First-principles data

Compound & Symmetry & Case & Theory & Remark & Result \\
\hline
BaIrO5 & P-1 & - & r2SCAN & - & elastic constant (C44) 38.1 GPa; elastic constant (C55) 28.0 GPa; elastic constant (C66) 33.5 GPa; elastic constant (C14) -1.1 GPa; elastic constant (C15) 1.8 GPa; elastic constant (C16) 0.0 GPa \\
IrMnRhV & Pmmm, #47 & +4.5% (001) biaxial strain, out-of-plane dimension fixed & v2-sregTM & doubtful & magnetic moment 0.44 μB/atom \\
CSbSiY$_4$ & Cmcm, #63 & - & r2SCAN & - & volume 24.7 Å³/atom \\
O$_6$PdPtSb & C2/c, #15 & - & r2SCAN & - & volume 11.4 Å³/atom \\